{"formula": "La5Cu2Ga3Al15", "sg": "I4mm", "xc": "r2SCAN", "abs. cross section per particle volume (small sphere in water, 400–700 nm) [μm²/μm³]": 12, "abs. cross section per particle volume (small sphere in water, 700–1350 nm) [μm²/μm³]": 4.2}